- La2CuCdAs2O2 (space group P-4m2, #115): r²SCAN E above hull 36 meV/atom, cohesive energy Ec 4.97 eV atom⁻¹, electronic density of states at the Fermi level N(EF) 0.22 per eV per atom, bare linear specific-heat coefficient γb 4.16 mJ/(mol K²), theoretical density 6.73 g/cm^3
- Ta4MoOSe9 (space group R3m, #160): r²SCAN+rVV10 E above hull 105 meV/atom, cohesive energy Ec 5.44 eV atom⁻¹, electronic density of states at the Fermi level N(EF) 0.43 per eV per atom, bare linear specific-heat coefficient γb 15.3 mJ/(mol K²), theoretical density 8.26 g/cm^3, DFT+SOC formation energy -0.999 eV atom⁻¹
- Y8C3NSe4 (space group R-3m, #166): r²SCAN E above hull 4 meV/atom, cohesive energy Ec 5.98 eV atom⁻¹, electronic density of states at the Fermi level N(EF) 0.15 per eV per atom, bare linear specific-heat coefficient γb 5.9 mJ/(mol K²), theoretical density 5.64 g/cm^3
- BaSrNi (space group P21/m): r²SCAN+rVV10 E above hull 73 meV/atom, cohesive energy Ec 2.98 eV atom⁻¹, electronic density of states at the Fermi level N(EF) 0.67 per eV per atom, bare linear specific-heat coefficient γb 4.71 mJ/(mol K²), theoretical density 3.78 g/cm^3
- CuAl (space group P213): r²SCAN E above hull 72 meV/atom, cohesive energy Ec 3.91 eV atom⁻¹, electronic density of states at the Fermi level N(EF) 0.24 per eV per atom, bare linear specific-heat coefficient γb 1.14 mJ/(mol K²), theoretical density 5.64 g/cm^3; vs measured: CuAl (η, C2/m): density 5.31 g/cm³
- ScMnCu4Al2 (space group P4/mmm): r²SCAN E above hull 41 meV/atom, cohesive energy Ec 4.05 eV atom⁻¹, electronic density of states at the Fermi level N(EF) 0.31 per eV per atom, bare linear specific-heat coefficient γb 5.92 mJ/(mol K²), theoretical density 6.12 g/cm^3
- Ni5ZnSe (space group P4/mmm, #123): r²SCAN E above hull 132 meV/atom, cohesive energy Ec 4.01 eV atom⁻¹, electronic density of states at the Fermi level N(EF) 0.30 per eV per atom, bare linear specific-heat coefficient γb 5.04 mJ/(mol K²), theoretical density 8.64 g/cm^3
- Pt2InGa3 (space group Pmc2_1, #26): r²SCAN E above hull 103 meV/atom, cohesive energy Ec 4.23 eV atom⁻¹, electronic density of states at the Fermi level N(EF) 0.33 per eV per atom, bare linear specific-heat coefficient γb 4.68 mJ/(mol K²), theoretical density 11.63 g/cm^3, DFT+SOC formation energy -0.504 eV atom⁻¹
- ScZn2Ga (space group Cmcm, #63): r²SCAN E above hull 64 meV/atom, cohesive energy Ec 2.86 eV atom⁻¹, electronic density of states at the Fermi level N(EF) 0.45 per eV per atom, bare linear specific-heat coefficient γb 4.24 mJ/(mol K²), theoretical density 6.02 g/cm^3
- CaCo2GeP (space group I4mm, #107): r²SCAN E above hull 0.0 meV/atom, cohesive energy Ec 4.40 eV atom⁻¹, electronic density of states at the Fermi level N(EF) 0.45 per eV per atom, bare linear specific-heat coefficient γb 5.35 mJ/(mol K²), theoretical density 5.79 g/cm^3
- CeCu2Si2 (space group I4/mmm): r²SCAN E above hull 0.0 meV/atom, cohesive energy Ec 4.83 eV atom⁻¹, electronic density of states at the Fermi level N(EF) 0.42 per eV per atom, bare linear specific-heat coefficient γb 5.00 mJ/(mol K²), theoretical density 6.55 g/cm^3; vs measured: Sommerfeld coefficient 1000 mJ/(mol K²) (ThCr2Si2 type)
- Ba2Sr4Ca5 (space group C2/m, #12): r²SCAN E above hull 68 meV/atom, cohesive energy Ec 1.91 eV atom⁻¹, electronic density of states at the Fermi level N(EF) 0.89 per eV per atom, bare linear specific-heat coefficient γb 23.2 mJ/(mol K²), theoretical density 2.32 g/cm^3